Simulation summary

Ti4AuZn in P4/mmm by DFT-PBEsol => volume of the conventional unit cell (6 atoms) 96.62 Å³, volume per atom 16.10 Å³
RhScH₄ in P4/mmm, tetragonal by DFT-r2SCAN => volume of the conventional unit cell (6 atoms) 46.50 Å³, volume per atom 7.750 Å³